crystal  space group  system  theory  paramagnet's largest lasting local moment along one axis by DMFT [μB]  largest instantaneous local moment along one axis by DMFT [μB]
CaCu3O4  Pm-3n  double counting: following, kelvin: 600  r2SCAN+DMFT at 600 K, paramagnetic  0.80  0.92